DFT results

- α′-Ag₃In: WC cell volume (4 atoms) 72.75 Å³, volume per atom 18.19 Å³
- TiPtSi (Pnma): r²SCAN cell volume 177.3 Å³, number of formula units Z 4, volume per atom 14.77 Å³
- NaYO2 (R-3m): HSE cell volume (hexagonal axes, Z = 3) 165.6 Å³
- cubic niobium aluminum telluride Nb₆AlTe (Pm-3): r²SCAN cell volume (8 atoms) 143.0 Å³, volume per atom 17.87 Å³
- tetragonal BeH₂ (beryllium hydride) (P4₂/mnm): r²SCAN cell volume (6 atoms) 33.72 Å³, volume per atom 5.620 Å³
- trigonal Pb₂CdSTe₂ (P-3m1): PET-OMat-S (machine-learned potential) cell volume (6 atoms) 181.6 Å³
- orthorhombic tantalum(V) nitride: rVV10 cell volume 423.7 Å³, number of formula units Z 4
- orthorhombic Mg₃Zn₂Se₂Te₃ (Imm2): GGA-PBEsol cell volume 568.6 Å³, number of formula units Z 2
- monoclinic thorium bismuth arsenide Th₃Bi₂As (C2/m): r²SCAN+rVV10 cell volume 752.6 Å³, number of formula units Z 4
- stannite Cu2CdSiTe4 (I-42m): GGA-PBEsol cell volume 438.6 Å³, number of atoms in the cell 16
- rhombohedral Sc-Zn-Al compound Sc₄ZnAl₃ (R-3m): r²SCAN cell volume (hexagonal axes) 457.0 Å³, number of atoms in the cell 24
- rhombohedral zinc indium aluminum oxide Zn₂InAl₃O₈ (R-3m): r²SCAN cell volume (hexagonal axes) 430.1 Å³, number of formula units Z 3, volume per atom 10.24 Å³
- orthorhombic Hg₅SSe₃Te (Imm2): PET-OMat-S (machine-learned potential) cell volume 624.0 Å³, number of formula units Z 2
- tetragonal neodymium iridium germanide NdIrGe₃ (I4mm): PET-OMat-S (machine-learned potential) cell volume (Z = 2) 200.5 Å³
- Ga7PAs5Sb (R3m): r²SCAN cell volume (hexagonal axes, 42 atoms) 975.0 Å³, volume per atom 23.21 Å³
- monoclinic potassium strontium lanthanum selenide KSr₂LaSe₄ (P2/m): r²SCAN+rVV10 cell volume 244.6 Å³, number of formula units Z 1
- monoclinic KCON₅ (P2₁/c): r²SCAN cell volume (Z = 4) 420.5 Å³
- cubic Zn-Pd-Ag compound ZnPd₂Ag (Fm-3m): AM05 cell volume (16 atoms) 234.8 Å³, volume per atom 14.67 Å³
- tetragonal copper aluminum titanium selenide CuAlTiSe₄ (I-4): GGA-PBEsol cell volume (14 atoms) 326.5 Å³
- tetragonal Ti-Co-Ga compound TiCo₄Ga₃ (I4/mmm): r²SCAN cell volume 191.8 Å³, number of atoms in the cell 16
- monoclinic W₂Mo₃S₆Se₄ (Cm): rev-vdW-DF2 cell volume (30 atoms) 569.2 Å³, volume per atom 18.97 Å³
- monoclinic zirconium tantalum carbide Zr₃Ta₂C₅ (C2/m): GGA-PBEsol cell volume (20 atoms) 238.3 Å³
- tetragonal actinium aluminum germanide AcAl₂Ge₂ (I4/mmm): r²SCAN cell volume (Z = 2) 220.4 Å³
- Ta2V2GaGe (C2/m): GGA-PBEsol cell volume (Z = 2) 177.4 Å³, volume per atom 14.79 Å³
- RhNiCu (P3m1): PET-OMat-S (machine-learned potential) cell volume 37.42 Å³, number of atoms in the cell 3, volume per atom 12.47 Å³
- cubic cesium lithium bismuth fluoride Cs₂LiBiF₆ (Fm-3m): HSE cell volume 726.4 Å³, number of atoms in the cell 40
- monoclinic W₄Se₅S₃ (Cm): rev-vdW-DF2 cell volume 472.1 Å³, number of atoms in the cell 24, volume per atom 19.67 Å³
- tetragonal Sn-Al compound Sn₂Al (I4/mmm): GGA-PBE cell volume (6 atoms) 146.3 Å³, volume per atom 24.38 Å³
- Sc2InGaN4 (P3m1): GGA-PBE cell volume 114.1 Å³, number of atoms in the cell 8, volume per atom 14.27 Å³
- gamma-titanium aluminide: rev-vdW-DF2 cell volume 31.98 Å³, number of formula units Z 1
- MAX-phase Ti₂AlN: PET-MAD-S 1.6 (machine-learned potential) cell volume 105.2 Å³, number of atoms in the cell 8, volume per atom 13.15 Å³
- orthorhombic perovskite terbium orthoferrite: LDA cell volume 197.4 Å³, number of formula units Z 4